Computed values

- Sc<sub>3</sub>NTe<sub>3</sub> (P2<sub>1</sub>/c): r²SCAN average Bader volume of Sc 11.4 Å3, average Bader volume of N 16.2 Å3, average Bader volume of Te 39.9 Å3
- Hg<sub>3</sub>MgTe<sub>4</sub> (R3m), Cd incorporated on the Hg sublattice (site 2 of 3), 16.7% Cd substitution: r2SCAN-L calculated energy separation between the highest filled and lowest empty states 0.088 eV
- magnesium sulphide (F-43m), N incorporated on the S sublattice: r2SCAN with HSE06 band edges (remark: further charges may be stable) PL FWHM (300 K, electron capture, initial charge 0) 0.56 eV
- CuSrLiF<sub>6</sub> (P312): r²SCAN electron mass m* in the basal (ab) plane 9.3 m₀, c-axis electron effective mass 12 m₀
- TiSiO4 (P21/c), (010) surface, 8.8 Å film: LDA+U calculated smallest valence-to-conduction band gap at the same k-point 2.535 eV
- RbZrCl5 (C2/c): r2SCAN+rVV10 E<sub>form</sub> -2.21 eV per atom
- Sb(01-12)–single-layer BiOCl interface: r2SCAN+rVV10 W<sub>ad</sub> (unrelaxed) 0.247 J/m^2, out-of-plane spacing between the 2D layer and the electrode 3.37 Å, contact work function 4.20 eV, sheet-induced vacuum level shift 0.242 eV
- PdRhNi<sub>2</sub> (I4/mmm): r²SCAN saturation magnetic polarisation J<sub>s</sub> 0.71 T, spin polarisation at the Fermi level -64 %